Simulation summary

## PbO [F-43m]
rev-vdW-DF2 results
calculated band gap: 0.43 eV
lab value: PbO (tetragonal, P4/nmm): band gap 1.9 eV (indirect)

## NH4Ni(HCO2)Cl2 [C2/c]
HSE results
calculated band gap: 4.34 eV

## Ba5Ga6H2 [P-3c1]
r²SCAN results
V/N: 29.2 Å3/atom

## 2H-WS2 [P63/mmc], C on S's site next to Re on W's site
r²SCAN results
remark: the donor level of Re_W is probably too deep
binding energy of the complex (isolated defects minus complex) for C(S)′ + Re(W)• -> (C(S)-Re(W))×: 0.70 eV
binding energy of the complex (isolated defects minus complex) for C(S)′ + Re(W)× -> (C(S)-Re(W))′: 0.92 eV

## LaWO4F [C2/m]
r²SCAN results
bulk modulus divided by modulus of rigidity: 3.77
longitudinal wave speed c_L: 4.13 km/s
shear wave velocity: 1.83 km/s
Debye sound velocity v_D: 2.06 km/s
θ_D: 231 K
glass limit of κ_lat: 0.61 W/m-K

## KYHP3O10 [P-1], positive charge carriers (holes)
r2SCAN with spin–orbit coupling results
remark: The holes are so heavy that they may hop rather than move in bands, which the calculation assumes
peak τ-scaled power factor σS²/τ at 300 K: 4.6 ×10¹⁰ W/(m K² s)
peak τ-scaled power factor σS²/τ at 600 K: 4.7 ×10¹⁰ W/(m K² s)
peak τ-scaled power factor σS²/τ at 900 K: 4.4 ×10¹⁰ W/(m K² s)

## In4GeS3 [Pmmn]
r2SCAN+rVV10 results
In 5s partial density of states at the Fermi level per eV per In atom: 0.15
In 5p partial density of states at the Fermi level per eV per In atom: 0.11
Ge 4s partial density of states at the Fermi level per eV per Ge atom: 0.050
Ge 4p partial density of states at the Fermi level per eV per Ge atom: 0.11
S 3p partial density of states at the Fermi level per eV per S atom: 0.081

## V-Co compound V5Co [Cmmm]
r²SCAN results
m(Co): 1.20 μB

## Ca-Pt-Zn-Sn compound Ca2Pt3ZnSn4 [P-4m2]
r²SCAN results
N(E_F) with SOC: 0.43 per eV per atom

## BaPd(PO4)2 [R-3]
r²SCAN results
elastic stiffness constant C11: 166 GPa
elastic stiffness constant C12: 37.7 GPa
elastic stiffness constant C13: 46.0 GPa
elastic stiffness constant C33: 73.5 GPa
elastic stiffness constant C44: 57.3 GPa
elastic stiffness constant C14: 25.5 GPa

## NaAg3HfS4 [P-43m]
r²SCAN results
theoretical density: 4.76 g/cm³
decomposition energy (negative if stable): 54 meV atom⁻¹
atomisation energy per atom: 3.98 eV atom⁻¹

## La-Ni compound La2Ni [P-62m]
r²SCAN results
DOS(E_F): 1.10 per eV per atom